Simulation summary

1. CuSi<sub>4</sub>P<sub>3</sub> (Pc): DFT-r2SCAN cell volume 294.9 Å³, number of formula units Z 2, volume per atom 18.43 Å³
2. NbMo2CN2 (Amm2): DFT-r2SCAN cell volume (Z = 2) 124.8 Å³, volume per atom 10.40 Å³
3. Pb2ZnF6 (I4/mmm): SevenNet-l3i5 (machine-learned potential) cell volume (Z = 2) 261.9 Å³
4. CuAg<sub>2</sub>Co<sub>3</sub> (P3m1): DFT-PBE cell volume (Z = 2) 162.1 Å³
5. Zn3Al2Te6 (R3): HSEsol cell volume (hexagonal axes, 33 atoms) 973.2 Å³, volume per atom 29.49 Å³
6. MgRbH<sub>3</sub> (Pm-3m): DFT-r2SCAN cell volume (Z = 1) 68.80 Å³
7. In2Sb2S3Te3 (Cm): DFT (LDA) cell volume (20 atoms) 528.2 Å³
8. Hf<sub>2</sub>BaSe<sub>4</sub> (C2/m): r2SCAN+rVV10 cell volume (14 atoms) 377.4 Å³
9. Hg<sub>6</sub>S<sub>5</sub>Se (Cm): DFT-PBEsol cell volume 626.7 Å³, number of atoms in the cell 24
10. AlSbO<sub>2</sub>Se<sub>2</sub> (Cmmm): DFT-PBEsol cell volume (12 atoms) 202.8 Å³
11. Cu<sub>7</sub>V (Fm-3m): DFT-r2SCAN cell volume 384.5 Å³, number of formula units Z 4
12. Ti<sub>3</sub>NbO<sub>8</sub> (P2/m): GFN1-xTB (tight binding) cell volume (12 atoms) 113.5 Å³
13. Ni<sub>3</sub>Y<sub>3</sub>Sb<sub>4</sub> (I-43d): r2SCAN+rVV10 cell volume 838.8 Å³, number of atoms in the cell 40, volume per atom 20.97 Å³
14. monoclinic Rb4BiIn(IO3)10 (C2, No. 5): r2SCANh cell volume (Z = 2) 1570 Å³
15. Mn3SbN (Pm-3m): DFT-PBE cell volume 64.30 Å³, number of formula units Z 1
16. La<sub>6</sub>SeCl<sub>8</sub> (R-3): r2SCAN+rVV10 cell volume (hexagonal axes, 45 atoms) 1247 Å³
17. cubic ZrBaO<sub>3</sub>: r2SCANh cell volume (Z = 1) 73.90 Å³
18. beta-Ga<sub>2</sub>O<sub>3</sub> (C2/m): PET-OMat-S (machine-learned potential) cell volume 220.0 Å³, number of formula units Z 4, volume per atom 11.00 Å³
19. TcCs<sub>2</sub>ICl<sub>5</sub> (I4mm): r2SCAN+rVV10 cell volume (18 atoms) 568.1 Å³
20. TaNb2C3 (P-3m1): DFT-PBE cell volume (6 atoms) 67.29 Å³, volume per atom 11.22 Å³
21. Cu<sub>3</sub>S<sub>2</sub>Se (P-6m2): DFT-PBEsol cell volume 206.0 Å³, number of atoms in the cell 12
22. Ga4NPAs2 (C2): DFT-r2SCAN cell volume (32 atoms) 602.7 Å³
23. NiWHf<sub>2</sub> (P4/mmm): DFT-r2SCAN cell volume 68.55 Å³, number of formula units Z 1
24. RhTeS<sub>2</sub> (C2/m): HISS cell volume 165.5 Å³, number of formula units Z 2